According to r²SCAN, InIr2Sc [P4/mmm] has a ρph(300 K) in the ab plane of 12.20 micro-ohm cm, a phonon-limited electrical resistivity ρc at 300 K of 8.230 micro-ohm cm, an electron-phonon mass enhancement parameter λ of 0.105 and an electronic mean free path at T = 300 K of 33.21 nm.
At the HSE level, InCu3 [I4/mmm] (keeping the Cu3Al lattice) shows a minimum optical phonon frequency ω_min at the Γ point (imaginary modes negative) of 133.8 cm⁻¹.
At the r2SCAN+rVV10 level, RhAg2SiSe5 [I4/mmm] shows a net magnetization of 0.00 μB/atom.
At the GGA-PBEsol level, Bi2Te2O7 [C2/m] (+1% uniaxial strain along [100]) shows an E_strain of 0.570 meV/atom and a uniaxial stress (+ tensile, − compressive) of 1.136 GPa.
According to HSE, ScMn3Bi4O12 [C2] has a largest sphere-integrated Mn moment magnitude of 3.36 Bohr magnetons.
At the PET-OMat-S (machine-learned potential) level, HgCd2MgTe4 [P3m1] shows an elastic stiffness coefficient c44 of 10.70 GPa, a Poisson's ratio from the Hill-averaged bulk and shear moduli of 0.330, a longitudinal sound velocity vl (polycrystalline) of 2.996 km/s, an aggregate shear-wave velocity VS of 1.510 km/s and a Debye temperature from elastic wave velocities of 152.7 K.
At the mBEEF level, BaZnInGa2 [Imm2] (remark: doubtful: it includes the strain energy of another functional's geometry) shows a formation energy per atom of -0.43 eV atom⁻¹.
According to GGA-PBEsol, WIn2Ba3O9 [P-3m1] has a minimum optical phonon frequency ω_min at the Γ point (imaginary modes negative) of -68.70 cm⁻¹.
According to r2SCAN+rVV10, InPt3Sb [P-6m2] has a calculated E_gap of 0.00 eV.
At the r2SCAN+rVV10 with HSE06 band edges level, H in an interstitial position in In2CdGeAs4 [I-42m] (under the most favorable growth conditions for the defect) shows a formation energy at the VBM for charge state +1 of 1.04 eV, a formation energy at the VBM for charge state 0 of 1.50 eV and a formation energy at the VBM for charge state -1 of 2.55 eV.
According to r²SCAN, NaHSe [R-3m] (remark: doubtful) has a hole effective mass mh* harmonically averaged over directions of 0.705 m_e.
As measured, GeS (Pnma) has a density of 4.2 g/cm³ (orthorhombic, B16 type) and a cohesive energy of 715 kJ/mol, or 3.71 eV per atom (heats of formation). According to r2SCAN+rVV10, alpha-GeS has a ρ of 4.12 g cm⁻³ and a cohesive energy Ec of 3.85 eV atom⁻¹.
According to r2SCAN shifted to the HSE06 gap, Ca3TaN3 [Cmcm] has a calculated absorption threshold measured from the band-gap energy of 0.00 eV, an optical absorption edge at 10 μm⁻¹ (direct transitions only) of 1.23 eV and a maximum theoretical PV efficiency for a 0.5-micrometer-thick absorber (direct absorption only) of 33.4 %.
At the r²SCAN level, a disordered solid solution of (Ba0.357Sr0.643)2In2O5 [Ima2] shows a formation energy per atom of -2.34 eV atom⁻¹.
At the r2SCAN+U+rVV10 level, Rb2NiBr4Cl2 [I4/mmm] shows an electric field gradient Vzz at Cl of 21.8 ×10²¹ V/m², a quadrupole asymmetry parameter for chlorine of 0.00, a modulus of the chlorine nuclear quadrupole coupling e²Qq/h of 43.1 MHz and a maximum chlorine nuclear quadrupole resonance (NQR) frequency of 21.6 MHz.
At the r2SCAN+D3(BJ)-ATM level, C7H4Cl2Se [P21/m] shows a minimum optical phonon frequency ω_min at the Γ point (imaginary modes negative) of 30.43 cm⁻¹.